| formula | space group | theory | unit cell volume [Å³] | number of formula units Z |
|---|---|---|---|---|
| Cs2BrI | P4/mmm | revPBE | 206.1 | 1 |